According to hybrid DFT (HSE06), O 1s in tungsten(VI) oxide (space group Pbcm, #57) has a BE relative to the VBM of 526.97 eV.